{"compound": "FrFe2S3", "space_group": "Cmcm, No. 63", "method": "r2SCAN+rVV10", "sizes of spin moments (with spin-orbit coupling, Fe) [μB]": 3.09}
{"compound": "Pb4GdSb3O13", "space_group": "R3m, No. 160", "method": "r2SCAN meta-GGA", "sizes of spin moments (with spin-orbit coupling, Gd) [μB]": 6.81, "net spin moment (with spin-orbit coupling) [μB per formula unit]": 6.97}
{"compound": "K2HgUI6", "space_group": "R3", "method": "r2SCAN+U", "sizes of spin moments (with spin-orbit coupling, U) [μB]": 1.99, "net spin moment (with spin-orbit coupling) [μB per formula unit]": 1.92}
{"compound": "CuNiSnO4", "space_group": "Imma", "method": "r2SCAN+U", "sizes of spin moments (with spin-orbit coupling, Cu) [μB]": 0.62, "sizes of spin moments (with spin-orbit coupling, Ni) [μB]": 1.64, "net spin moment (with spin-orbit coupling) [μB per formula unit]": 1.00}
{"compound": "CrUI6", "space_group": "C2/m, No. 12", "method": "r2SCAN+U+rVV10", "sizes of spin moments (with spin-orbit coupling, Cr) [μB]": 3.71, "sizes of spin moments (with spin-orbit coupling, U) [μB]": 2.06, "net spin moment (with spin-orbit coupling) [μB per formula unit]": 5.93}
{"compound": "BaSrGdSbO6", "space_group": "P-1", "method": "r2SCAN meta-GGA", "sizes of spin moments (with spin-orbit coupling, Gd) [μB]": 6.80}
{"compound": "CuHgPuO5", "space_group": "C2/c, No. 15", "method": "r2SCAN meta-GGA", "sizes of spin moments (with spin-orbit coupling, Cu) [μB]": 0.62, "sizes of spin moments (with spin-orbit coupling, Pu) [μB]": 1.67, "net spin moment (with spin-orbit coupling) [μB per formula unit]": 0.91}
{"compound": "Zr3Fe8Sn", "space_group": "R3m, No. 160", "method": "r2SCAN meta-GGA", "sizes of spin moments (with spin-orbit coupling, Zr) [μB]": 0.70, "sizes of spin moments (with spin-orbit coupling, Fe) [μB]": 2.56, "net spin moment (with spin-orbit coupling) [μB per formula unit]": 15.99}